Computed values

Formula & Space group & Functional & Formation energy per atom [eV/atom] \\
\hline
ordered Ba0.8Sr0.2Mg & P4/mmm & r2SCAN meta-GGA & -0.1 \\
Li3SbSe2Te2 & Cmm2 & GAM & -0.5 \\
Y2Co4SiGeAs2 & Amm2 & DFT (PBEsol) & -0.8 \\
Sr2TeBr2 & P-3m1 & r2SCAN+rVV10 & -2.2 \\